compound, symmetry, system, theory, result
γ-titanium aluminide, "P4/mmm, No. 123", -, r²SCAN, N(E) within ~0.2 eV of EF 0.795 states/eV per atom; mean Fermi speed 4.096 10⁵ m/s; polarization-averaged intraband plasma energy 4.983 eV; ab-plane unscreened plasma frequency 5.175 eV; Drude plasma energy ħω_p along the c axis 4.577 eV; ⟨ρλ⟩ (orientational average) 9.152 10⁻¹⁶ Ω m²
HfZr3Se8, P-3m1, +1.6% biaxial strain in the (0001) plane, r2SCAN+rVV10, energy relative to the unstrained structure 5.555 meV per atom; average in-plane stress (tensile positive) 2.124 GPa